{"compound": "Mg5 S4 Se1", "space_group": "I4/mmm", "system": "point defect V_Mg, 2a site, fractional coordinates 0, 0, 0, growth limit where the defect forms most readily", "method": "r2SCAN with HSE06 band edges", "formation energy E_f of the defect with charge +2 for a Fermi level at the top of the valence band [eV]": 0.75, "formation energy E_f of the defect with charge -1 for a Fermi level at the top of the valence band [eV]": 2.81, "formation energy E_f of the defect with charge -2 for a Fermi level at the top of the valence band [eV]": 3.92}